Calculated properties

| Crystal | Symmetry | Functional | T_lum (film thickness 10 nm) [%] | Spectral width of the indefinite-permittivity range [eV] | Mean interband ε″ (800–2500 nm) |
|---|---|---|---|---|---|
| AuPtBa3 | Cmmm | r2SCAN | 62 | 0.00 | 26 |
| SrCaAg | Pnma | r2SCAN | 53 | 0.00 | 32 |
| Sc5PdPt4 | P4/mmm | r2SCAN | 55 | 0.00 | 8.8 |
| Au2Zr | P6/mmm | r2SCAN | 20 | 0.00 | 33 |